| Compound | Space group | Case | Method | Remark | Result |
|---|---|---|---|---|---|
| AlC3Hf4 | P6_3/mmc | - | r2SCAN | - | 298 K rms displacement ⟨u_c²⟩^(1/2) of hafnium atoms 0.051 Å; r.m.s. amplitude of thermal vibration of Hf transverse to the c-axis at T = 298 K 0.049 Å; 298 K rms displacement ⟨u_c²⟩^(1/2) of aluminum atoms 0.061 Å; r.m.s. amplitude of thermal vibration of Al transverse to the c-axis at T = 298 K 0.121 Å; 298 K rms displacement ⟨u_c²⟩^(1/2) of carbon atoms 0.063 Å; r.m.s. amplitude of thermal vibration of C transverse to the c-axis at T = 298 K 0.058 Å |
| Mg2MnO6Ta | P1 | at a temperature of 300 K | r2SCAN+U | - | frequency below which phonons contribute 50% of κL 66 1/cm; frequency below which phonons contribute 90% of κL 199 1/cm |
| PdPtSi4V6 | Pm | -3% [010] uniaxial strain | PET-OMat-S (machine-learned potential) | - | cell volume per atom 13.6 Å3/atom |
| chalcopyrite zinc silicon phosphide | I-42d | - | r2SCAN | - | maximum squared thickness-shear coupling factor 0.0 %; maximum e31,f of a clamped film 0.10 C/m²; maximum harvesting FOM (e31,f)²/(ε_0ε_r) 0.1 GPa |
| Ge3Pt2Y3 | Cmcm | - | r2SCAN | - | ε2^inter(3 eV) 12; ε2^inter(5 eV) 9.2 |
| Mg3O4Zn | Pmmm | under biaxial strain of +1.2% in the (001) plane | PET-OMAD-S (machine-learned potential) | - | cell volume per atom 9.6 Å3/atom |
| Hg2SeIBr | C2/m | - | r2SCAN+rVV10 | - | number of electrons in occupied 5d states per Hg atom 9.9; VBM-referenced center of mass of the occupied Hg 5d partial DOS -6.33 eV; number of electrons in occupied 4p states per Se atom 4.7; VBM-referenced center of mass of the occupied Se 4p partial DOS -2.21 eV; number of electrons in occupied 5p states per I atom 5.5; VBM-referenced center of mass of the occupied I 5p partial DOS -1.53 eV |
| Ba2N4TiZr | P4mm | - | r2SCAN | - | a-axis lattice constant 4.067 Å; cell length c 8.282 Å |
| F8Hg2Pb | I-42m | - | HSE06 | - | calculated minimum direct band gap 2.51 eV; calculated E_gap with SO coupling 1.82 eV; calculated Eg^dir (with SOC) 2.34 eV |
| GeSb2Sc6Se3 | C2/m | 121Sb Mössbauer spectrum | r2SCAN | - | Sb Mössbauer shift δ (w.r.t. InSb) 1.47 mm/s; Mössbauer quadrupole coupling of antimony 0.31 mm/s; EFG Vzz (Sb) -0.72 ×10²¹ V/m²; electric field gradient asymmetry η at the antimony nucleus 0.03 |
| CoNi3 | R-3m | under biaxial strain of +1.6% in the (0001) plane | EAM (force field) | - | lowest zone-centre optic mode frequency (negative when imaginary) 57.40 1/cm |
| Fe2I6Li | C2/c | - | r2SCAN+U+rVV10 | - | average spin moment ms per Fe site including the moments it induces 4.5 μB |
| LiAg2Cl3 | P-3m1 | - | r2SCAN | - | ρ 4.56 g cm⁻³; signed distance to the hull of all other phases (positive above) 15 meV atom⁻¹; cohesive energy Ec 2.97 eV per atom |
| Ga6Hf10N | P-31m | - | r2SCAN | - | modulus of elasticity in shear 75.4 GPa; Young's modulus E 191 GPa; Poisson's ratio (μ) 0.27; ρ 11.9 g cm⁻³; bulk modulus B 137 GPa; universal anisotropy 0.24 |
| CaSi2Sr4 | Pnma | - | r2SCAN | the magnetic order is undecided | maximum atomic magnetic moment μ_max 0.12 μB; magnetisation μ0M 0.03 T; Fermi-level spin polarization magnitude 44 % |
| HfP6Zr5 | C2/m | - | r2SCAN | - | C46 46.3 GPa |
| Bi3LaO12Ti3 | Pc | - | r2SCAN | - | C44 61.1 GPa; C55 62.0 GPa; C66 68.1 GPa; C15 -8.9 GPa; C25 5.8 GPa; C35 -4.0 GPa |
| Cl6Na2PbTl | R3 | - | r2SCAN+rVV10 | - | mean Na Bader volume 9.1 Å³; mean Tl Bader volume 24.3 Å³; mean Pb Bader volume 24.7 Å³; mean Cl Bader volume 33.9 Å³ |
| CsO8RuS2 | C2/m | - | r2SCAN | - | number of electrons in occupied 5p states per Cs atom 6.0; VBM-referenced center of mass of the occupied Cs 5p partial DOS -7.50 eV; number of electrons in occupied 4d states per Ru atom 6.2; VBM-referenced center of mass of the occupied Ru 4d partial DOS -2.30 eV; number of electrons in occupied 3p states per S atom 1.2; VBM-referenced center of mass of the occupied S 3p partial DOS -8.25 eV |
| Ba2HfSe4 | I4/mmm | - | PBEsol | without LO-TO splitting | highest-frequency Γ mode without LO–TO splitting 244 1/cm |
| AuBi2Pd5 | Pmma | - | r2SCAN | - | formation energy per atom -0.21 eV per atom |
| CaGdMg2 | P4/mmm | (001) surface | r2SCAN+rVV10 | - | work function Φ 3.10 eV |
| AgGaS3Zn | C222_1 | temperature: 300 | r2SCAN | - | lattice contribution to the c-axis thermal conductivity at 300 K from Boltzmann transport theory at the r2SCAN level 2.63 W/(m·K) |
| AlGa2Mn | P-1 | - | r2SCAN | - | formation energy per atom -0.08 eV per atom |
| cobalt diarsenide | Pbca | - | r2SCAN | - | CBM effective mass 1.40 m_e |
| Ca2InO6V | P2_1/c | - | r2SCAN | - | C46 -6.0 GPa |
| lithium aluminum selenide | P-3m1 | - | PBEsol | - | hole effective mass (harmonic mean over directions) 0.459 m_e; modulus of rigidity (Hill average) 33.72 GPa; Young's modulus (Voigt–Reuss–Hill average) 83.64 GPa; C11 127.2 GPa; C12 42.63 GPa |
| AsBiSe | Pnma | Te_{As}, substituted fraction x = 1/8 | optB86b-vdW | - | electronic density of states near the Fermi level (within about 0.4 eV) 0.204 states/eV per atom |
| BeCd6Te7 | R3 | - | PET-OMAD-S (machine-learned potential) | - | lowest zone-centre optic mode frequency (negative when imaginary) 37.49 1/cm |
| CaCuPtSi2 | I-4m2 | under biaxial strain of -1.2% in the (001) plane | HSEsol | - | calculated band gap 0.00 eV |
| Ti2RuCoSi2 | Pmn21 | - | LDA | doubtful: it includes the strain energy of another functional's geometry | formation energy per atom -0.84 eV per atom |
| I-42d ZnSnAs2(100) on P-4m2 AlInP2(001) [zincblende (100)], lattice match 4 | - | - | r2SCAN+rVV10 | - | smallest atom-to-atom distance between the two slabs 2.32 Å |